Er7Ir2Se2 (Imm2) by r²SCAN => mass density 10.77 g/cm3, decomposition energy (negative if stable) -1 meV/atom, density of states at the Fermi energy 0.49 per eV per atom
orthorhombic CuSbTe (Pnma, orthorhombic) by r²SCAN => mass density 6.09 g/cm3, decomposition energy (negative if stable) -8 meV/atom, E<sub>coh</sub> per atom 2.98 eV per atom
ZrInSn (Cmcm) by r²SCAN => mass density 7.91 g/cm3, decomposition energy (negative if stable) 6 meV/atom, E<sub>coh</sub> per atom 4.20 eV per atom, density of states at the Fermi energy 0.46 per eV per atom
monoclinic Ag<sub>2</sub>Ge<sub>2</sub>RuS<sub>5</sub> (P2<sub>1</sub>, monoclinic) by r2SCAN+rVV10 => mass density 5.28 g/cm3, decomposition energy (negative if stable) 88 meV/atom, E<sub>coh</sub> per atom 3.97 eV per atom, density of states at the Fermi energy 0.11 per eV per atom
hexagonal ZnBeCo<sub>2</sub> (P-6m2, hexagonal) by r²SCAN => mass density 7.44 g/cm3, decomposition energy (negative if stable) 141 meV/atom, E<sub>coh</sub> per atom 3.66 eV per atom, density of states at the Fermi energy 0.70 per eV per atom
orthorhombic GaNi<sub>5</sub>FeMn (Amm2, orthorhombic) by GGA-PBEsol (remark: doubtful) => mass density 8.951 g/cm3
amorphous La49Hf23Zr16Sc12 oxide by r2SCAN+rVV10 (remark: a learned potential made the glass) => ρ 6.54 g/cm3
cubic SnV<sub>7</sub> (Im-3m, cubic) by r²SCAN => mass density 6.85 g/cm3, E<sub>coh</sub> per atom 4.51 eV per atom, density of states at the Fermi energy 1.143 per eV per atom
rhombohedral YLi<sub>2</sub>AtO<sub>6</sub> (R-3, rhombohedral) by r²SCAN => mass density 5.52 g/cm3, E<sub>form</sub> (SOC) -1.686 eV per atom
tetragonal AlCuGeTe<sub>4</sub> (I-4, tetragonal) by r2SCAN+rVV10 => mass density 5.49 g/cm3, decomposition energy (negative if stable) -3 meV/atom, E<sub>coh</sub> per atom 3.39 eV per atom
alpha-quartz BeF<sub>2</sub> (P3<sub>1</sub>21, trigonal) by r2SCAN+rVV10 => mass density 2.49 g/cm3, decomposition energy (negative if stable) -1910 meV/atom, E<sub>coh</sub> per atom 5.41 eV per atom [experimental value: BeF2 (amorphous): density = 1.986 g/cm³ (298 K); BeF2 (phase not stated): cohesive energy = 5.187 eV per atom]
perovskite ScSmO<sub>3</sub> by r²SCAN => mass density 6.37 g/cm3, decomposition energy (negative if stable) -25 meV/atom